orthorhombic ScPt2Al intermetallic in Pmmm was studied in DFT (r2SCAN), where its interband ε2 (3 eV) equals 10 and its interband ε2 (5 eV) equals 11. Ba2GeTe2F2 in P-4m2 was studied in r2SCAN and r2SCAN+rVV10, where its static dielectric constant equals 16.2.